Calculated properties

Q: What does r²SCAN+rVV10 give for BaPdZnSb<sub>2</sub> [P4/nmm, #129]?
A: The occupation n_5s per Sb atom is 1.7, the E<sub>F</sub>-referenced center of mass of the occupied Sb 5s partial DOS is -9.76 eV, the occupation n_5p per Sb atom is 4.1 and the E<sub>F</sub>-referenced center of mass of the occupied Sb 5p partial DOS is -3.25 eV.